{"compound": "Cs₂Li₃GaO₄", "space_group": "Ibam, orthorhombic", "method": "r2SCAN meta-GGA", "maximum phonon frequency [cm⁻¹]": 656, "highest Γ-point LO phonon wavenumber [cm⁻¹]": 647, "arithmetic mean of the phonon frequencies [cm⁻¹]": 313, "Debye temperature ΘD based on the mean phonon frequency ⟨ω⟩ [K]": 600, "maximum phonon gap [cm⁻¹]": 0, "zero-point energy [meV per atom]": 58.2}
{"compound": "CaVP2O7", "space_group": "P-1", "method": "r2SCAN+U", "maximum phonon frequency [cm⁻¹]": 1231, "highest Γ-point LO phonon wavenumber [cm⁻¹]": 1231, "arithmetic mean of the phonon frequencies [cm⁻¹]": 491, "Debye temperature ΘD based on the mean phonon frequency ⟨ω⟩ [K]": 942, "maximum phonon gap [cm⁻¹]": 181, "zero-point energy [meV per atom]": 91.3}
{"compound": "NaLiBeF₄", "space_group": "Pnma, orthorhombic", "method": "r2SCAN meta-GGA", "maximum phonon frequency [cm⁻¹]": 977, "highest Γ-point LO phonon wavenumber [cm⁻¹]": 977, "arithmetic mean of the phonon frequencies [cm⁻¹]": 355, "Debye temperature ΘD based on the mean phonon frequency ⟨ω⟩ [K]": 682, "maximum phonon gap [cm⁻¹]": 178, "zero-point energy [meV per atom]": 66.1}
{"compound": "VIr₃", "space_group": "Pm3̄m, cubic", "method": "r2SCAN meta-GGA", "maximum phonon frequency [cm⁻¹]": 286, "arithmetic mean of the phonon frequencies [cm⁻¹]": 161, "Debye temperature ΘD based on the mean phonon frequency ⟨ω⟩ [K]": 309, "maximum phonon gap [cm⁻¹]": 0, "zero-point energy [meV per atom]": 29.9, "cV(298 K) [J/(g K)]": 0.151}